Within r2SCAN+U, Ca2Ni3O8 in C2/m (at 300 K) is found to have a phonon frequency below which 50% of the heat is carried for a grain size of 100 nm of 122 cm^-1 and a phonon frequency below which 90% of the heat is carried for a grain size of 100 nm of 269 cm^-1.
Within r2SCAN shifted to the HSE06 gap, monoclinic CaGe₂O₅ is found to have a refractive index in the long-wavelength limit of 1.82, an ε∞ of 3.32, a 589 nm refractive index of 1.85, a birefringence in the long-wavelength limit of 0.041, a birefringence at 589 nm of 0.041 and an Abbe no. of 50.
Within HSE, PbMg(CO3)2 in R-3 is found to have a calculated minimum direct band gap of 5.98 eV.
Ba2ScAuO4 in P4/mmm (on the lattice of Ba2ScAgO4) was studied in GGA-PBEsol, where its lowest q = 0 optical phonon frequency ν_opt (minus sign if imaginary) equals 67.37 cm^-1, its mean electronic dielectric constant ε∞ equals 4.943, its long-wavelength index of refraction (isotropic average) equals 2.223 and its double refraction (ne − no) equals 0.154.